Computed values

When C8H18ClLiN2O4 (Fdd2) is calculated with r²SCAN+rVV10 (remark: without LO-TO splitting), the maximum zone-center phonon frequency (no LO-TO splitting) is 3163 cm⁻¹.
We ran DFT (r2SCAN) on copper zinc telluride (CuZn3Te4) (P-43m) (-2% biaxial strain in the (110) plane) (remark: without LO-TO splitting) and found that its maximum zone-center phonon frequency (no LO-TO splitting) is 189 cm⁻¹.
When lithium uranium bromide (Li2UBr6) (P-31c) is calculated with r²SCAN+rVV10 (remark: without LO-TO splitting), the maximum zone-center phonon frequency (no LO-TO splitting) is 278 cm⁻¹.
We ran DFT (PBEsol) on ordered NbW0.5Mo0.5 (P4mm) (remark: without LO-TO splitting) and found that its maximum zone-center phonon frequency (no LO-TO splitting) is 257 cm⁻¹.